DFT results

Within r2SCAN meta-GGA, GdNi2Al3 (P6/mmm) is found to have a root-mean-square Fermi speed ⟨v_F²⟩^(1/2) of 5.04 10⁵ m/s, an unscreened plasma frequency along a of 3.24 eV, a plasma frequency ωp along b of 3.24 eV and a plasma energy along the c direction of 4.39 eV.